With r²SCAN, we obtain for Li2 Mo3 N6 Ni1 (P6_3/mcm) a bulk modulus of 198 GPa.
Calculations on C30H18N4O6 (P1) with HSE yield a theoretical band gap of 2.64 eV.
Calculations on Br2 Li4 O1 (I4/mmm) (+1.5% uniaxial strain along [110]) with HSE yield a lowest optical phonon at the zone centre (negative if imaginary) of 82.25 cm⁻¹.
With a dielectric-dependent hybrid+SOC, we obtain for the SrSnO3–Sr0.5Pb0.5ZrO3 heterointerface on a (001) SrSnO3 substrate (remark: this method failed a lab check: barrier for electrons) an electron barrier from the first layer into the second of 1.376 eV.
Calculations on Au4 Cu1 Sc1 Zn2 (R-3m) with r²SCAN yield a mean Bader charge (Sc) of 1.68 e, a mean Bader charge (Cu) of 0.36 e, a mean Bader charge (Au) of -0.76 e and a mean Bader charge (Zn) of 0.50 e.
Calculations on Ba1 S8 Ta4 (P-1) with r2SCAN+rVV10 yield a mean Bader charge (Ba) of 1.45 e, a mean Bader charge (Ta) of 1.75 e and a mean Bader charge (S) of -1.06 e.
Calculations on Bi2 Cs1 K1 Pt1 (Pmma) with r2SCAN+rVV10 yield a distance to the next valence band of 0.00 eV.
With r²SCAN, we obtain for N6 Sc2 Ta1 Ti3 (C2/m) a volume of 10.2 Å³/atom.
Calculations on Pd3 Sc2 Y1 (P4/mmm) (+1.6% biaxial strain in the (001) plane, other dimensions held) with r²SCAN yield a density of states within about 0.2 eV of the Fermi level of 0.618 states/eV per atom and a mean in-plane stress, positive in tension of 3.776 GPa.
Calculations on Br5 Ce4 Re1 (C2/m) with HSE yield a theoretical band gap of 0.00 eV.
With r²SCAN, we obtain for Sr2MgCu3Sb4 (P-4m2) (remark: metallic, and in good metals electrons carry most of the heat) a bulk over shear modulus of 2.04, a longitudinal sound speed of 4.04 km/s, a transverse sound speed of 2.20 km/s, a mean sound speed of 2.45 km/s, a Debye temperature of 254 K and a minimum lattice thermal conductivity of 0.57 W/(m K).
Calculations on Ga1 La2 Ni2 (C2/c) with r²SCAN yield a quadrupole coupling size (Ni) of 29.6 MHz, a highest NQR line (Ni) of 14.8 MHz, a field gradient Vzz (Ga) of -1.69 ×10²¹ V/m², a field gradient's asymmetry (Ga) of 0.04, a quadrupole coupling size (Ga) of 7.00 MHz and a highest NQR line (Ga) of 3.50 MHz.
Calculations on the (110) surface of Ba4AgAuO6 (Cmcm) (ending in Ag over O and 2 Ba, from the bulk band edges) with HSE yield a surface electron affinity of 0.87 eV.
With r²SCAN, we obtain for ThSi2-type YSi2 (I41/amd) a rms displacement along one axis at 298 K (Y) of 0.100 Å and a rms displacement along one axis at 298 K (Si) of 0.104 Å.
Calculations on Hg2CdMnO6 (P-1) with r2SCAN+U yield a sizes of spin moments (with spin-orbit coupling, Mn) of 0.84 μB.
Calculations on As2 Ba1 Ca1 Pt1 (C2/m) with r²SCAN yield a formation energy of -1.16 eV/atom.
Calculations on CsO2Cl (Cmcm) (-1.5% biaxial strain in the (100) plane) with GLLB-SC (remark: doubtful: the differences between the cells may be largely numerical noise or rounding) yield an electron effective mass of 1.01 m_e.
Calculations on the Zn 2p3/2 core level of Ti2ZnN (R-3m) with HSE yield a binding energy from the Fermi level of 1018.33 eV.
Calculations on YBi2Cu2O4S2 (I4/mmm) with r2SCAN+rVV10 yield a volume of 15.7 Å³/atom.
With r²SCAN, we obtain for RbOs(PO4)2 (C2/m) a volume of 14.8 Å³/atom.
Calculations on neutral interstitial C (C_i) in C1 N2 Nb1 Ti2 (I4/mmm) (30-atom cell, from the pure elements) with HSE (remark: doubtful: it includes the strain energy of another functional's geometry) yield a formation energy of 4.73 eV.
With HSE, we obtain for Cu1 In1 Pt2 (I4/mmm) a theoretical band gap of 0.00 eV.
With GGA-PBEsol, we obtain for CrV2CN2 (Fmmm) (-1% biaxial strain in the (001) plane) a density of states within about 0.4 eV of the Fermi level of 0.750 states/eV per atom, a largest spin moment on one atom of 1.089 μB, an energy relative to the unstrained cell of 4.193 meV/atom and a mean in-plane stress, positive in tension of -7.610 GPa.
With r²SCAN, we obtain for Ag1 Bi4 F13 (I-4) a distance to the next valence band of 0.00 eV.
With RPA@PBEsol, we obtain for cobalt monosilicide (P6_3/mmc) (remark: doubtful: it includes the strain energy of another functional's geometry) a formation energy of -0.19 eV/atom. Experimentally, CoSi (FeSi type, P213) has a formation enthalpy of -24 kcal/mol.
Calculations on N6 Zn1 (C2) with DFT-LDA yield a mean electronic relative permittivity of 2.895 and a long-wavelength refractive index (mean over directions) of 1.702.
With HSE, we obtain for Mg1 Ni9 Y2 (R3m) (-0.75% biaxial strain in the (10-10) plane) a theoretical band gap of 0.00 eV.
With r2SCAN with HSE06 band edges, we obtain for a Zr-on-La substitution (Zr_La) in La1 Mg2 N4 Nb1 (Pmn2_1) (remark: further charges may be stable) an emission width at 300 K (hole capture at charge 0) of 0.54 eV.
With r2SCAN+U, we obtain for La3 Ni2 O8 Sr1 (Amm2) a bulk over shear modulus of 1.91, a longitudinal sound speed of 6.24 km/s, a transverse sound speed of 3.47 km/s, a mean sound speed of 3.86 km/s, a Debye temperature of 486 K and a minimum lattice thermal conductivity of 1.3 W/(m K).
Calculations on the C2H8Cl2CuN4 (100) surface (C2/c) (top layer H, then H, C, H, H and H, from the bulk band edges) with r2SCAN+rVV10 yield a surface ionization energy of 5.37 eV.
Calculations on Ca3 Co8 Ge8 K1 Na1 (I4mm) with r2SCAN+rVV10 (remark: the magnetic order is undecided) yield a magnetic moment of 0.00 μB/atom.
Calculations on Ba2 Cu1 Ge6 Pd1 (Amm2) with r²SCAN yield a lowest optical phonon at the zone centre (negative if imaginary) of 78.25 cm⁻¹.